When Ge1 Mg2 N2 Na1 in P2$_1$/m, No. 11 is calculated with r2SCAN+rVV10, from the Fermi surface, the average plasma frequency is 2.96 eV.
When Al6 Ge1 Na1 in Cmcm, No. 63 is calculated with r2SCAN+rVV10, from the Fermi surface, the average plasma frequency is 6.02 eV.
When Co2 Ge4 Lu1 Nb1 in Immm, No. 71 is calculated with r2SCAN, from the Fermi surface, the average plasma frequency is 2.64 eV.
When ThIr2PtB2 in Cmmm is calculated with r2SCAN+rVV10, from the Fermi surface, the average plasma frequency is 5.55 eV.
When Cl2 Rb3 in P$\bar{3}$m1, No. 164 is calculated with PBE, from the Fermi surface, the average plasma frequency is 1.85 eV.
We ran r2SCAN, from the Fermi surface on Ba1 Bi4 Ti3 in Fmmm, No. 69 and found that its average plasma frequency is 2.27 eV.
When Sr2InGe in Amm2 is calculated with r2SCAN+rVV10, from the Fermi surface, the average plasma frequency is 2.22 eV.
We ran r2SCAN+rVV10, from the Fermi surface on N3 Ru4 Y8 in P4mm, No. 99 and found that its average plasma frequency is 3.51 eV.
We ran r2SCAN+rVV10, from the Fermi surface on Mo1 S2 Sn2 in P$\bar{6}$m2, No. 187 and found that its average plasma frequency is 5.70 eV.
When HoMo6Se6S2 in R-3 is calculated with r2SCAN+rVV10, from the Fermi surface, the average plasma frequency is 1.37 eV.
When Co1 F1 Na2 Te2 in P$\bar{3}$m1, No. 164 is calculated with r2SCAN+rVV10, from the Fermi surface, the average plasma frequency is 1.09 eV.
When Au1 Ga1 Hg2 O4 in P2/m, No. 10 is calculated with r2SCAN, from the Fermi surface, the average plasma frequency is 0.90 eV.
When Fe2N in P-1 is calculated with r2SCAN, from the Fermi surface, the average plasma frequency is 2.13 eV.
We ran r2SCAN+rVV10, from the Fermi surface on Sr3GeN in Cmcm and found that its average plasma frequency is 2.44 eV.
When HfCo3 in Pm-3m is calculated with r2SCAN, from the Fermi surface, the average plasma frequency is 4.57 eV.
When Be2 Ir1 Zn1 in Fm$\bar{3}$m, No. 225 is calculated with r2SCAN, from the Fermi surface, the average plasma frequency is 8.17 eV.
When Hf2In3C in P-3m1 is calculated with r2SCAN+rVV10, from the Fermi surface, the average plasma frequency is 5.59 eV.
We ran r2SCAN+rVV10, from the Fermi surface on Y3 Zn11 in Immm, No. 71 and found that its average plasma frequency is 4.17 eV.
We ran r2SCAN+rVV10, from the Fermi surface on K2 Sb1 Te3 in P4/nmm, No. 129 and found that its average plasma frequency is 6.80 eV.
When B2 C2 Y1 in P4/mbm, No. 127 is calculated with r2SCAN+rVV10, from the Fermi surface, the average plasma frequency is 5.25 eV.
When P1 Ti3 in I$\bar{4}$, No. 82 is calculated with r2SCAN, from the Fermi surface, the average plasma frequency is 1.44 eV.
We ran r2SCAN, from the Fermi surface on Fe2 Pd1 Rh1 in I4/mmm, No. 139 and found that its average plasma frequency is 3.28 eV.
We ran r2SCAN, from the Fermi surface on Nb5Ge3 in I4/mcm and found that its average plasma frequency is 2.78 eV.
We ran r2SCAN, from the Fermi surface on Ir1 Mg1 P1 in Pmc2$_1$, No. 26 and found that its average plasma frequency is 3.67 eV.